First-principles data

HSE06 hybrid DFT predicts that MgRuIrGa (F-43m) has a volume of the conventional unit cell of 223.7 Å³ and a number of formula units Z of 4.